Calculated properties

compound	space group	system	experiment	functional	remark	result
Mn2GeO4	Imma	-	density = 5.13 g/cm³ (β, modified spinel, X-ray density, quenched from high pressure, X-ray diffraction)	DFT (r2SCAN)	-	mass per unit volume 5.16 g cm⁻³; energy above the lowest-energy combination of other phases 8 meV atom⁻¹; cohesive energy E_c 5.01 eV atom⁻¹
SrYSnSb3	P4mm	-	-	DFT (r2SCAN)	-	mass per unit volume 6.15 g cm⁻³; energy above the lowest-energy combination of other phases 195 meV atom⁻¹; cohesive energy E_c 3.49 eV atom⁻¹; N(E_F) 0.38 per eV per atom
MgZrMoO6	P42nm	-	-	DFT (r2SCAN)	-	mass per unit volume 4.90 g cm⁻³
RbCr4O8	I4/m	-	-	r²SCAN+U	-	mass per unit volume 4.90 g cm⁻³
rhombohedral FeF3	R-3c	-	density = 3.52 g/cm³ (293 K), cohesive energy = 4.25 eV per atom (heats of formation)	DFT (r2SCAN)	-	mass per unit volume 3.65 g cm⁻³; energy above the lowest-energy combination of other phases -258 meV atom⁻¹; cohesive energy E_c 4.45 eV atom⁻¹
Bi6Cr2O15	Ccc2	-	-	DFT (r2SCAN)	-	mass per unit volume 7.22 g cm⁻³
V3GeC2	P63/mmc	-	-	DFT (r2SCAN)	-	mass per unit volume 6.37 g cm⁻³; energy above the lowest-energy combination of other phases 33 meV atom⁻¹; cohesive energy E_c 6.06 eV atom⁻¹; N(E_F) 0.70 per eV per atom
CsRbSnBrCl3I2	C2	-	-	hybrid DFT (HSE06)	-	mass per unit volume 3.716 g cm⁻³; mean nearest-neighbor separation 2.808 Å; length of lattice vector a 10.90 Å; b-axis lattice constant 11.61 Å; lattice constant c 7.716 Å; cell angle beta (conventional cell) 134.7 degrees
CaTa2F11	Ibam	-	-	DFT (r2SCAN)	-	mass per unit volume 5.11 g cm⁻³
BeZnSe2	I-42d	-	-	DFT (r2SCAN)	-	mass per unit volume 4.875 g cm⁻³; mean nearest-neighbor separation 2.297 Å; length of lattice vector a 5.434 Å; lattice constant c 10.72 Å; minimum Zn–neighbor distance d_min 2.445 Å
amorphous Sn38Zn36Ga26 oxide	-	-	-	r²SCAN+rVV10	a learned potential made the glass	dens. 6.04 g cm⁻³
Mg3Al2B10	P6/mmm	-	-	DFT (r2SCAN)	-	mass per unit volume 2.88 g cm⁻³; cohesive energy E_c 5.13 eV atom⁻¹; N(E_F) 0.134 per eV per atom
non-crystalline 65.3Ga2O3·34.7GeO2	-	-	-	r²SCAN+rVV10	a learned potential made the glass	dens. 5.00 g cm⁻³
C6Cl8O4	P-1	-	-	r²SCAN+D3(BJ)	-	mass per unit volume 2.049 g cm⁻³; mean nearest-neighbor separation 1.505 Å; length of lattice vector a 5.715 Å; b-axis lattice constant 6.005 Å; lattice constant c 10.44 Å; d_avg (Cl site to first-shell neighbours) 1.757 Å
BaCeN2	P63/mmc	-	-	DFT (r2SCAN)	-	mass per unit volume 6.83 g cm⁻³; energy above the lowest-energy combination of other phases 18 meV atom⁻¹; cohesive energy E_c 5.16 eV atom⁻¹
amorphous Si74Ca26 oxynitride with 35% N	-	-	-	r²SCAN+rVV10	a learned potential made the glass	mass density ρ_m 2.752 g cm⁻³; elastic modulus 104.669 GPa; average cation coordination number 4.523; average bond length 1.938 Å; E_form -2.382 eV atom⁻¹
amorphous In65Ga23Ge12 oxide	-	-	-	r²SCAN+rVV10	a learned potential made the glass	mass density ρ_m 6.262 g cm⁻³; elastic modulus 100.029 GPa; average cation coordination number 5.259; average bond length 2.068 Å; E_form -1.831 eV atom⁻¹
AlHf3N5	Cm	-	-	DFT (r2SCAN)	-	mass per unit volume 9.64 g cm⁻³; energy above the lowest-energy combination of other phases 133 meV atom⁻¹; cohesive energy E_c 6.87 eV atom⁻¹
Y2BiO5	P-1	-	-	r²SCAN+rVV10	-	mass per unit volume 6.78 g cm⁻³; energy above the lowest-energy combination of other phases 19 meV atom⁻¹; cohesive energy E_c 6.10 eV atom⁻¹
FeGa2O4	P-3m1	-	-	rVV10	-	mass per unit volume 5.220 g cm⁻³; mean nearest-neighbor separation 1.914 Å; length of lattice vector a 3.186 Å; average Fe-site bond length (6 nearest neighbors) 2.137 Å
HfSe6(P2Se6)	P1	-	-	r²SCAN+rVV10	-	mass per unit volume 4.44 g cm⁻³; cohesive energy E_c 3.40 eV atom⁻¹
Ar2CrF10	R-3m	-	-	r²SCAN+rVV10	-	mass per unit volume 2.50 g cm⁻³; energy above the lowest-energy combination of other phases 188 meV atom⁻¹; cohesive energy E_c 1.97 eV atom⁻¹
non-crystalline Zr0.92Al0.08O0.96N0.667	-	-	-	r²SCAN+rVV10	a learned potential made the glass	mass density ρ_m 5.434 g cm⁻³; elastic modulus 157.116 GPa; average cation coordination number 5.893; average bond length 2.141 Å; E_form -2.763 eV atom⁻¹
Ba4Rh2AgAuN2	P4/mmm	P4/mmm ordering, 0% unlike pairs	-	DFT (r2SCAN)	-	mass per unit volume 7.194 g cm⁻³; mean nearest-neighbor separation 2.599 Å
TiSnO4	Cmmm	-	-	DFT (r2SCAN)	-	mass per unit volume 5.67 g cm⁻³; energy above the lowest-energy combination of other phases 25 meV atom⁻¹; cohesive energy E_c 5.79 eV atom⁻¹
CaAu3HgBi	R3m	-	-	DFT (r2SCAN)	-	mass per unit volume 13.04 g cm⁻³; energy above the lowest-energy combination of other phases 47 meV atom⁻¹; cohesive energy E_c 2.89 eV atom⁻¹; N(E_F) 0.06 per eV per atom
CoHfSnO6	P212121	-	-	r²SCAN+U+rVV10	-	mass per unit volume 7.63 g cm⁻³; energy above the lowest-energy combination of other phases 101 meV atom⁻¹
Sc6V24C25	C2/m	-	-	DFT (r2SCAN)	-	mass per unit volume 5.22 g cm⁻³; energy above the lowest-energy combination of other phases 35 meV atom⁻¹; cohesive energy E_c 6.57 eV atom⁻¹; N(E_F) 0.33 per eV per atom
CsIn2SbAs	Pnma	-	-	r²SCAN+rVV10	-	mass per unit volume 5.82 g cm⁻³; energy above the lowest-energy combination of other phases 63 meV atom⁻¹; cohesive energy E_c 2.79 eV atom⁻¹; N(E_F) 0.23 per eV per atom
Mn2(PO4)3	R-3	-	-	r²SCAN+U	-	mass per unit volume 3.24 g cm⁻³
NiGa2O4	Imma	-	-	r²SCAN+U+rVV10	-	mass per unit volume 6.21 g cm⁻³; energy above the lowest-energy combination of other phases 6 meV atom⁻¹
Zr2AlC	R-3m	-	Zr2AlC (P63/mmc): density = 5.3 g/cm³ (theoretical density from lattice parameters)	DFT (r2SCAN)	-	mass per unit volume 5.315 g cm⁻³; mean nearest-neighbor separation 2.483 Å; length of lattice vector a 3.316 Å; lattice constant c 21.79 Å; average Zr-site bond length (3 nearest neighbors) 2.298 Å